Crystal & Space group & System & Functional & QP gap E$_{g}$ from r2SCAN-based G0W0 [eV] & Smallest same-spin direct gap from G0W0 on top of r²SCAN [eV] & Spin splitting of the conduction band edge (r2SCAN+G0W0) [eV] & Exchange splitting of the valence band maximum from G₀W₀ on top of r²SCAN [eV] \\
\hline
CaCu3Sn4O12 & Im-3 & start: r²SCAN & G0W0@r2SCAN & 3.02 & 3.02 & 0.08 & 0.49 \\